DFT results

At the SevenNet-0 (machine-learned potential) level, Al3PO7 [R3m, No. 160] shows a volume of the unit cell (hexagonal axes) of 344.1 Å³, a number of formula units Z of 3 and a volume per atom of 10.43 Å³. According to DFT (PBE), Ti2RuAl [P4/mmm] has a unit cell volume (Z = 1) of 61.82 Å³. At the rev-vdW-DF2 level, B1 lead sulfide shows a conventional cell volume of 212.0 Å³ and a number of formula units Z of 4. At the r2SCAN meta-GGA level, NiRbPF6 [P3, No. 143] shows a conventional cell volume (Z = 1) of 149.6 Å³ and a volume per atom of 16.62 Å³. According to DFT (PBEsol), Ni2ZnC (nickel zinc carbide) [Fm-3m, No. 225] has a cell volume of 156.3 Å³ and a number of formula units Z of 4. According to DFT (PBE), Sr2CaTa3O9 (strontium calcium tantalum oxide) [Cmmm, No. 65] has a conventional cell volume of 398.2 Å³ and a number of atoms in the cell of 30. At the r2SCAN+U level, Fe2(TeO3)3 [P63/m] shows a volume of the unit cell of 430.6 Å³ and a number of atoms in the cell of 28. According to HISS+SOC, the Ba-Al-Zn compound Ba3Al2Zn [P4/mmm, No. 123] has a conventional cell volume (6 atoms) of 213.8 Å³. According to r2SCAN meta-GGA, ScTaGe (scandium tantalum germanide) [P4/nmm, No. 129] has a volume of the unit cell (Z = 2) of 113.6 Å³. According to BLYP, Sr2HfNbO6 (strontium hafnium niobium oxide) [P4/mmm, No. 123] has a unit cell volume (10 atoms) of 142.6 Å³. According to rev-vdW-DF2, CdCs2Ge3Se8 [P212121, No. 19] has a cell volume V (56 atoms) of 1740 Å³. At the r2SCAN+rVV10 level, LiCd2AlTe4 (lithium cadmium aluminum telluride) [I-4, No. 82] shows a cell volume V (16 atoms) of 508.6 Å³. According to r2SCAN meta-GGA, ScYCS [P-3m1, No. 164] has a volume of the unit cell (Z = 2) of 138.1 Å³. At the DFT (PBEsol) level, the Ru-Ir compound RuIr3 [I4/mmm, No. 139] shows a conventional cell volume of 110.8 Å³, a number of atoms in the cell of 8 and a volume per atom of 13.86 Å³. According to SevenNet-l3i5 (machine-learned potential), Na2YBiO4 [P2/m] has a volume of the unit cell (Z = 1) of 119.0 Å³ and a volume per atom of 14.88 Å³. At the CHGNet 0.3.0 (machine-learned potential) level, NaMnSb (sodium manganese antimonide) [P4/nmm, No. 129] shows a volume of the unit cell of 145.4 Å³ and a number of atoms in the cell of 6. At the HSE06 hybrid DFT level, the Rh-Cu-Ag compound RhCu2Ag2 [C2/m, No. 12] shows a unit cell volume of 146.2 Å³ and a number of atoms in the cell of 10. According to PET-OMAD-S (machine-learned potential), the Ti-Ru-Ir-Al compound TiRu2IrAl2 [Cmmm, No. 65] has a volume of the conventional unit cell of 162.5 Å³ and a number of formula units Z of 2. At the PET-OMat-S (machine-learned potential) level, ZrCu3S4 (zirconium copper sulfide) [P-43m, No. 215] shows a cell volume of 174.5 Å³ and a number of formula units Z of 1. According to DFT (PBEsol), Nb5Te4 (niobium telluride) [I4/m, No. 87] has a unit cell volume of 382.4 Å³ and a number of formula units Z of 2. At the DFT (PBEsol) level, platinum(II,IV) oxide (Pt3O4) [Pm-3n, No. 223] shows a volume of the conventional unit cell (14 atoms) of 173.2 Å³ and a volume per atom of 12.37 Å³. At the r2SCAN meta-GGA level, Sc2Ir2B (scandium iridium boride) [Pmmm, No. 47] shows a unit-cell volume (Z = 1) of 78.30 Å³. At the r2SCAN meta-GGA level, MoCoP (molybdenum cobalt phosphide) [Pnma, No. 62] shows a unit-cell volume (12 atoms) of 143.4 Å³ and a volume per atom of 11.95 Å³. According to TM, BaMg2SbBi [P3m1] has a cell volume of 162.5 Å³, a number of atoms in the cell of 5 and a volume per atom of 32.50 Å³.